Simulation summary

ScAu8Zn2 intermetallic in #12 by r2SCAN → electric field gradient V_zz at Sc -1.05 ×10²¹ V/m², η_Q(Sc) 0.19, magnitude of C_Q(Sc) 5.60 MHz, highest ν_NQR(Sc) 1.20 MHz, electric field gradient V_zz at Zn 1.99 ×10²¹ V/m², η_Q(Zn) 0.27
Zr6NbAu intermetallic in #139 by r2SCAN → electric field gradient V_zz at Nb -5.25 ×10²¹ V/m², η_Q(Nb) 0.00, magnitude of C_Q(Nb) 40.6 MHz, highest ν_NQR(Nb) 6.77 MHz
Hf4AlSnC2 (hafnium aluminum tin carbide) in #187 by r2SCAN → electric field gradient V_zz at Al -5.13 ×10²¹ V/m², η_Q(Al) 0.00, magnitude of C_Q(Al) 18.2 MHz, highest ν_NQR(Al) 5.45 MHz, electric field gradient V_zz at Sn -29.2 ×10²¹ V/m², η_Q(Sn) 0.00
Mg3PdIn3 intermetallic in #194 by r2SCAN → electric field gradient V_zz at Mg 1.61 ×10²¹ V/m², η_Q(Mg) 0.12, magnitude of C_Q(Mg) 7.73 MHz, highest ν_NQR(Mg) 2.31 MHz, electric field gradient V_zz at In 2.47 ×10²¹ V/m², η_Q(In) 0.59
Sc5IrBi2 intermetallic in #62 by r2SCAN → electric field gradient V_zz at Bi -11.8 ×10²¹ V/m², η_Q(Bi) 0.92, magnitude of C_Q(Bi) 120 MHz, highest ν_NQR(Bi) 18.6 MHz
La8Bi5Te (lanthanum bismuth telluride) in #82 by r²SCAN+rVV10 → electric field gradient V_zz at Te 8.75 ×10²¹ V/m², η_Q(Te) 0.00
Cu3Zn(OH)6Cl2 in #166 by r²SCAN+U → electric field gradient V_zz at Cu -15.8 ×10²¹ V/m², η_Q(Cu) 0.10, magnitude of C_Q(Cu) 84.3 MHz, highest ν_NQR(Cu) 42.2 MHz, electric field gradient V_zz at Zn -3.34 ×10²¹ V/m², η_Q(Zn) 0.05
BaPt2Al3 intermetallic in #63 by r2SCAN → electric field gradient V_zz at Ba -11.7 ×10²¹ V/m², η_Q(Ba) 0.51, magnitude of C_Q(Ba) 66.5 MHz, highest ν_NQR(Ba) 34.7 MHz
CaSb2O(PO4)2 in #62 by r2SCAN → electric field gradient V_zz at Ca -3.99 ×10²¹ V/m², η_Q(Ca) 0.07, magnitude of C_Q(Ca) 3.93 MHz, highest ν_NQR(Ca) 0.842 MHz
ZrIrIn5 intermetallic in #123 by r2SCAN → electric field gradient V_zz at Zr -2.09 ×10²¹ V/m², η_Q(Zr) 0.00, magnitude of C_Q(Zr) 8.88 MHz, highest ν_NQR(Zr) 2.66 MHz
ZrTiAl intermetallic in #194 by r2SCAN → electric field gradient V_zz at Zr 2.14 ×10²¹ V/m², η_Q(Zr) 0.00, magnitude of C_Q(Zr) 9.11 MHz, highest ν_NQR(Zr) 2.73 MHz, electric field gradient V_zz at Ti 3.80 ×10²¹ V/m², η_Q(Ti) 0.00
LaMgIr intermetallic in #62 by r2SCAN → electric field gradient V_zz at La -3.40 ×10²¹ V/m², η_Q(La) 0.95, magnitude of C_Q(La) 16.9 MHz, highest ν_NQR(La) 3.27 MHz, electric field gradient V_zz at Mg -0.47 ×10²¹ V/m², η_Q(Mg) 0.55